First-principles data

Crystal  Symmetry  Case  Theory  Remark  Result  experiment
Ir7Rh3  C2/m  (010) surface, 7.6 Å film  LDA  -  density of states N(E) averaged over approximately E_F ± 0.2 eV 1.598 states/eV per atom  -
IrY2Si  Amm2, No. 38  uniaxially strained by -1% along [001]  mBEEF  -  density of states N(E) averaged over approximately E_F ± 0.2 eV 0.653 states/eV per atom; ⟨v_F⟩ 3.305 10⁵ m/s  -
BiPdBaO6  P312, No. 149  -  HSE06  -  density of states N(E) averaged over approximately E_F ± 0.2 eV 0.626 states/eV per atom  -
Nb6Cu7  R-3m  (10-11) surface, 4.2 Å film  r2SCAN  -  density of states N(E) averaged over approximately E_F ± 0.2 eV 0.703 states/eV per atom  -
GaNi2Co  P4/mmm, No. 123  -  rVV10  -  density of states N(E) averaged over approximately E_F ± 0.2 eV 1.123 states/eV per atom; ⟨v_F⟩ 1.966 10⁵ m/s; spin polarization around the Fermi energy -73.54 %; largest local magnetic moment (spin contribution) 1.272 Bohr magnetons  -
SnNi4Sb  P4mm, No. 99  applied [001]–[110] shear of +3%  r²SCAN+rVV10  -  density of states N(E) averaged over approximately E_F ± 0.2 eV 0.651 states/eV per atom; energy relative to the unstrained structure 1.804 meV atom⁻¹; shear stress component 1.334 GPa  -
Ni2PtTiSi4  Pm, No. 6  -  LDA  -  density of states N(E) averaged over approximately E_F ± 0.2 eV 0.584 states/eV per atom  -
Rh3V2Nb  P4/mmm, No. 123  -  OFR2  -  density of states N(E) averaged over approximately E_F ± 0.2 eV 1.024 states/eV per atom  -
Fe2Sb3  R-3c, No. 167  -  HISS  -  density of states N(E) averaged over approximately E_F ± 0.2 eV 0.336 states/eV per atom; spin polarization around the Fermi energy -0.25 %; largest local magnetic moment (spin contribution) 2.277 Bohr magnetons  -
OsMn2Si  Pmmm, No. 47  biaxially strained by +2.4% in the (100) plane, cell otherwise fixed  OFR2  doubtful  density of states N(E) averaged over approximately E_F ± 0.2 eV 0.425 states/eV per atom; ⟨v_F⟩ 2.984 10⁵ m/s; spin polarization around the Fermi energy 95.95 %; largest local magnetic moment (spin contribution) 3.014 Bohr magnetons; energy relative to the unstrained structure 22.42 meV atom⁻¹; mean in-plane stress σ_∥ (positive = tensile) 12.07 GPa  -
SnMo6Si  P4/mmm, No. 123  -  r²SCAN+rVV10+SOC  -  density of states N(E) averaged over approximately E_F ± 0.2 eV 0.766 states/eV per atom  -
In2V3HfC2  P3m1, No. 156  -  HISS  -  density of states N(E) averaged over approximately E_F ± 0.2 eV 0.377 states/eV per atom  -
FePd  I41/amd  -  LAK  -  density of states N(E) averaged over approximately E_F ± 0.2 eV 0.843 states/eV per atom; ⟨v_F⟩ 3.164 10⁵ m/s; spin polarization around the Fermi energy -73.73 %; largest local magnetic moment (spin contribution) 3.296 Bohr magnetons  FePd (CuAuI type, P4/mmm): ordered moment = 2.85 μB (for Fe)
L10 VIr  P4/mmm  +5.4% shear strain between [110] and [001]  PBEsol  -  density of states N(E) averaged over approximately E_F ± 0.2 eV 1.089 states/eV per atom; ⟨v_F⟩ 4.423 10⁵ m/s; energy relative to the unstrained structure 20.29 meV atom⁻¹; shear stress component 8.901 GPa  -
hexagonal Sb2Te  -  uniaxially strained by -3% along [11-20]  r²SCAN+D3(BJ)  -  density of states N(E) averaged over approximately E_F ± 0.2 eV 0.080 states/eV per atom; energy relative to the unstrained structure 4.780 meV atom⁻¹; uniaxial stress σ (positive in tension) -1.596 GPa  -
MgRh4Al3  Cmmm  -  PBEsol  -  density of states N(E) averaged over approximately E_F ± 0.2 eV 0.178 states/eV per atom  -
Au3Ag2  C2/m  -2.4% biaxial strain in the (001) plane  MGGAC  -  density of states N(E) averaged over approximately E_F ± 0.2 eV 0.262 states/eV per atom  -
face-centered tetragonal In  -  -  r2SCAN  doubtful: the k-mesh, or the interpolation on it, may be too coarse  density of states N(E) averaged over approximately E_F ± 0.2 eV 0.409 states/eV per atom  -
Fe6BN2  P-31m  at 15 GPa  SOGGA  -  density of states N(E) averaged over approximately E_F ± 0.2 eV 1.126 states/eV per atom; spin polarization around the Fermi energy -46.16 %; largest local magnetic moment (spin contribution) 1.341 Bohr magnetons  -
LaPd2Al3  P6/mmm  -  HSEsol  -  density of states N(E) averaged over approximately E_F ± 0.2 eV 0.286 states/eV per atom  -
Co2RhLa6  P-31m, No. 162  (11-20) surface, thickness t = 7.0 Å  AM05  -  density of states N(E) averaged over approximately E_F ± 0.2 eV 1.214 states/eV per atom  -
SnHg2SiAs4  I-42m, No. 121  -  PBEsol  -  density of states N(E) averaged over approximately E_F ± 0.2 eV 0.132 states/eV per atom; Hill-averaged shear modulus G_H 22.63 GPa; VRH Young's modulus 60.32 GPa; C11 78.40 GPa; C12 49.37 GPa; C13 50.50 GPa  -
BiZn4CsAs2  P4/mmm, No. 123  uniaxially strained by -2% along [001]  PBEsol+SOC  -  density of states N(E) averaged over approximately E_F ± 0.2 eV 0.109 states/eV per atom  -
HfCo2Cu  P4/mmm  -  r2SCAN  -  density of states N(E) averaged over approximately E_F ± 0.2 eV 0.411 states/eV per atom; ⟨v_F⟩ 3.134 10⁵ m/s; spin polarization around the Fermi energy -85.97 %; largest local magnetic moment (spin contribution) 0.705 Bohr magnetons  -
B19 PtV  -  -  WC  -  density of states N(E) averaged over approximately E_F ± 0.2 eV 0.949 states/eV per atom; ⟨v_F⟩ 3.331 10⁵ m/s  -
AlCoRu  Cmcm, No. 63  +0.8% isotropic strain within the (001) plane  r²SCAN+rVV10  -  density of states N(E) averaged over approximately E_F ± 0.2 eV 0.607 states/eV per atom; spin polarization around the Fermi energy -42.71 %; largest local magnetic moment (spin contribution) 2.112 Bohr magnetons; energy relative to the unstrained structure 1.811 meV atom⁻¹; mean in-plane stress σ_∥ (positive = tensile) 2.960 GPa  -
L10 RhV  -  uniaxially strained by +1% along [100]  r²SCAN+SOC  -  density of states N(E) averaged over approximately E_F ± 0.2 eV 1.054 states/eV per atom; ⟨v_F⟩ 4.443 10⁵ m/s; energy relative to the unstrained structure 1.326 meV atom⁻¹; uniaxial stress σ (positive in tension) 3.170 GPa  -
Cd2Ca6N  Fm-3m, No. 225  -1% isotropic strain within the (111) plane  HSE06  -  density of states N(E) averaged over approximately E_F ± 0.2 eV 0.577 states/eV per atom; energy relative to the unstrained structure 1.389 meV atom⁻¹; mean in-plane stress σ_∥ (positive = tensile) -0.763 GPa  -
CoIrW2  Pmmm, No. 47  -  WC  -  density of states N(E) averaged over approximately E_F ± 0.2 eV 0.571 states/eV per atom; ⟨v_F⟩ 4.741 10⁵ m/s  -
AuPtW  I4mm, No. 107  lattice parameters set to WPtNi values  r2SCAN  -  density of states N(E) averaged over approximately E_F ± 0.2 eV 0.422 states/eV per atom; ⟨v_F⟩ 6.685 10⁵ m/s; isotropically averaged Drude plasma energy 6.625 eV; ħω_p,ab 7.113 eV; directionally averaged resistivity–mean free path product 8.792 10⁻¹⁶ Ω m²; basal-plane resistivity scaling figure of merit (ρ_0λ) 7.726 10⁻¹⁶ Ω m²  -
Co3ZrTi2  P4/mmm, No. 123  lattice parameters set to Hf2ZrCo3 values  PBEsol+SOC  -  density of states N(E) averaged over approximately E_F ± 0.2 eV 1.102 states/eV per atom; largest local magnetic moment (spin contribution) 0.876 Bohr magnetons; maximum on-site orbital magnetic moment (absolute value) 0.046 Bohr magnetons  -
CuAg3Se2  R32, No. 155  -0.5% isotropic strain within the (11-20) plane  BEEF-vdW  -  density of states N(E) averaged over approximately E_F ± 0.2 eV 0.066 states/eV per atom; energy relative to the unstrained structure 0.281 meV atom⁻¹; mean in-plane stress σ_∥ (positive = tensile) -0.371 GPa  -